Simulation summary

tetragonal TiPdIn2 intermetallic (space group P4/mmm, #123) by DFT-r2SCAN → field gradient Vzz (Ti) 3.77 ×10²¹ V/m², field gradient's asymmetry (Ti) 0.00, quadrupole coupling size (Ti) 22.5 MHz, highest NQR line (Ti) 4.82 MHz, field gradient Vzz (Pd) 3.22 ×10²¹ V/m², field gradient's asymmetry (Pd) 0.00
monoclinic CuCdScS3 (copper cadmium scandium sulfide) (space group Cm, #8) by DFT-HSE06 → volume 22.6 Å³ per atom
hexagonal Ge3O9TiTl2 (space group P63/m, #176) by DFT-r2SCAN → static permittivity 28.4
tetragonal ScPd9Al2 intermetallic (space group P4/mmm, #123) by DFT-r2SCAN → states at the Fermi level 0.68 per eV per atom
rhombohedral perovskite LAO by DFT-r2SCAN → density 6.52 g/cm³, energy above competing phases -69 meV/atom, cohesive energy 6.82 eV/atom [measured: density 6.532 g/cm³ (perovskite, from unit-cell volume)]
GeF4 (space group I-43m) by PBEsol+D3 → lowest optical phonon at the zone centre (negative if imaginary) 137.2 cm⁻¹
orthorhombic Mg2InGa5 intermetallic (space group Pbam, #55) by DFT-r2SCAN → resistivity times mean free path along worst axis 9.66 ×10⁻¹⁶ Ω m²
monoclinic Ge11HfN16 (space group Pm, #6), (010) face by DFT-r2SCAN → surface ionization energy 5.15 eV
Ca3Fe2Si3O12 (space group Ia-3d) by revPBE → lattice constant a 12.287 Å [measured: a = 12.048 Å (garnet, 298 K, X-ray diffraction)]
monoclinic CdO8P2Ti (space group C2/m, #12) by DFT-r2SCAN → field gradient Vzz (P) -2.72 ×10²¹ V/m², field gradient's asymmetry (P) 0.22
Ca2Cu3AlSi4 (space group P-4m2) by DFT-r2SCAN → interband ε2 (0.5 eV) 22, interband ε2 (0.75 eV) 23, interband ε2 (1 eV) 15, interband ε2 (1.25 eV) 9.7, interband ε2 (1.5 eV) 11, interband ε2 (2 eV) 15
tetragonal NiRhAs (nickel rhodium arsenide) (space group P4/nmm, #129) by r2SCAN + spin-orbit coupling (remark: The undoped crystal's own electrons and holes change the coefficient by 10 μV/K or more up to 10²¹ per cm³ at 300 K, up to 10²¹ at 600 K and up to 10²¹ at 900 K, and the second set's often at heavier doping and lower temperature too. Those values, of which some even have their sign reversed, hang on the overlap, and on giving electrons and holes the same relaxation time. r2SCAN can close a real gap. HSE06 gives these bands no gap) → undoped conductivity over relaxation time (300 K) 220 ×10¹⁸ per Ω m s, undoped conductivity over relaxation time (600 K) 220 ×10¹⁸ per Ω m s, undoped conductivity over relaxation time (900 K) 220 ×10¹⁸ per Ω m s
rhombohedral Ca3Bi2Te6 (calcium bismuth telluride) (space group R-3m, #166) by r2SCAN+rVV10 → mean phonon frequency (Ca) 162 cm-1, mean phonon frequency (Bi) 70 cm-1, mean phonon frequency (Te) 92 cm-1
rhombohedral Sc4RuRh2Sn intermetallic (space group R-3m, #166) by DFT-r2SCAN → field gradient Vzz (Sn) 2.02 ×10²¹ V/m², field gradient's asymmetry (Sn) 0.00
monoclinic Ca2MoF8 (calcium molybdenum fluoride) (space group C2/m, #12) by r2SCAN+U → electron density of states mass 6.4 m_e, effective density of conduction states at 300 K 4.1e+20 per cm³, distance to the next conduction band of its spin 1.39 eV, distance to the conduction bottom of the other spin 0.93 eV, hole mass 8.3 m_e, hole density of states mass 4.9 m_e
Mn2Au(001) (I4/mmm)/gallium nitride (100) (F-43m) by r2SCAN+rVV10 (remark: this method failed a lab check: work of separation) → work of separation 4.11 J/m²
tetragonal Ca2MnPt4Ga3 intermetallic (space group P-4m2, #115), neutral N interstitial (N_i), supercell of 30 atoms by PBEsol+DMFT → largest lasting moment of a d shell in the paramagnet 3.789 μB, largest instantaneous moment of a d shell 3.902 μB
In2SnTe5 (space group P1) by DFT-PBEsol → density 5.458 g/cm³, mean distance to the nearest neighbour 2.816 Å, lattice constant a 6.821 Å, lattice constant b 7.242 Å, lattice constant c 7.274 Å, mean distance from Te to its 2 nearest neighbours 2.832 Å
BaHf2N3 (space group Immm) by DFT-r2SCAN → mean Bader basin volume (Ba) 23.1 Å³, mean Bader basin volume (Hf) 12.1 Å³, mean Bader basin volume (N) 15.0 Å³
orthorhombic Hf2AlSi (hafnium aluminum silicide) (space group Amm2, #38) by DFT-r2SCAN → permittivity at 633 nm (ε1) 4.8, permittivity at 633 nm (ε2) 17
rhombohedral Ac2F4Se (space group R-3m, #166) by DFT-r2SCAN → nearest neighbours (Ac–F) 2.51 Å, nearest neighbours (Ac–Se) 3.30 Å
Nb3Si2 (space group P4/mbm), Sb substituting for Si, 1 in 12 by DFT-r2SCAN → lattice constant a 6.774 Å, lattice constant c 3.537 Å, mean distance from the doped site to its 9 nearest neighbours 2.757 Å, change in volume per atom 2.171 %
YSc2 (space group P-3m1), Zr substituting for Y, 1 in 9 by DFT-HSE06 (remark: doubtful: it includes the strain energy of another functional's geometry) → substitution energy 0.01 eV
trigonal Ag7Au3Zn intermetallic (space group P3m1, #156) by DFT-r2SCAN → mean Bader charge (Ag) 0.04 e, mean Bader charge (Au) -0.25 e, mean Bader charge (Zn) 0.45 e
monoclinic Y3Co4Ga2 intermetallic (space group C2/m, #12) by DFT-r2SCAN → elastic constant (C11) 131 GPa, elastic constant (C12) 45.6 GPa, elastic constant (C13) 61.8 GPa, elastic constant (C22) 179 GPa, elastic constant (C23) 78.6 GPa, elastic constant (C33) 159 GPa
MgCuAl3 (space group Pnma) by DFT-r2SCAN → permittivity at 633 nm (ε1) -16, permittivity at 633 nm (ε2) 42
monoclinic IO6PdSr (space group C2, #5) by DFT-HSE06 → calculated band gap 2.41 eV
Mg2Ge3O8 (space group C2/m), N on O's site, site 4i at 0.1 0 0.37, in the growth that favours it most by r2SCAN with HSE06 band edges (remark: further charges may be stable) → formation energy with Fermi level at valence band top (charge 0) 3.02 eV, formation energy with Fermi level at valence band top (charge -1) 5.45 eV
tetragonal silver aluminium selenide (AgAlSe2) (space group P-4m2, #115) by DFT-HSE06 → calculated least direct gap 1.85 eV, calculated band gap with spin-orbit coupling 1.79 eV [measured: AgAlSe2 (chalcopyrite, I-42d): band gap 2.55 eV]
CBrN (space group I4mm) by N12 → mean electron mass 0.87 electron masses
M'-type yttrium tantalate, substitutional N impurity at the O site (NO), 4g site at (0.27, 0.44, 0.99), under growth conditions most favorable to the defect by r2SCAN with HSE06 band edges (remark: further charges may be stable) → formation energy with Fermi level at valence band top (charge +3) -2.77 eV, formation energy with Fermi level at valence band top (charge +2) -1.14 eV, formation energy with Fermi level at valence band top (charge +1) 0.56 eV, formation energy with Fermi level at valence band top (charge 0) 2.30 eV, formation energy with Fermi level at valence band top (charge -1) 4.23 eV
hexagonal TaNbS3 (tantalum niobium sulfide) (space group P6322, #182) by DFT-r2SCAN → volume 18.5 Å³ per atom